We ran r²SCAN+rVV10 on Sr$_2$RhZn in R3m (remark: metallic, and in good metals electrons carry most of the heat) and found that its charge-carrier thermal conductivity LσT at 300 K calculated with r²SCAN is 44 W/m·K, its bulk/shear modulus ratio is 2.62, its longitudinal speed of sound is 3.07 km/s, its v$_t$ is 1.54 km/s, its Debye velocity is 1.73 km/s, its T$_D$ is 162 K and its minimum lattice thermal conductivity κ$_{min}$ is 0.34 W/m·K.
We ran r²SCAN + SOC on conduction-band electrons in BaSrAg$_2$P$_2$ in P-3m1 (remark: The undoped crystal's own electrons and holes change the coefficient by 10 μV/K or more up to 10¹⁹ per cm³ at 600 K and up to 10²⁰ at 900 K, and the second set's often at heavier doping and lower temperature too. Those values, of which some even have their sign reversed, hang on the gap, and on giving electrons and holes the same relaxation time. r2SCAN usually makes a gap too narrow. HSE06 gives these bands a gap of 0.72 eV) and found that its (S²σ/τ)_max at T = 300 K is 21 ×10¹⁰ W/(m K² s), its (S²σ/τ)_max at T = 600 K is 41 ×10¹⁰ W/(m K² s) and its (S²σ/τ)_max at T = 900 K is 61 ×10¹⁰ W/(m K² s).
We ran r²SCAN+rVV10 on MoP$_2$(010) on a TiC(100) substrate and found that its work of separation per unit area is 1.61 J/m^2, its closest atomic contact across the interface is 1.77 Å and its ΔΦ (MoP$_2$ relative to TiC) is 0.366 eV.
We ran GGA-PBEsol on Ti$_2$RhNi in P4/mmm and found that its lowest zone-centre optic mode frequency (negative when imaginary) is 78.19 cm^-1.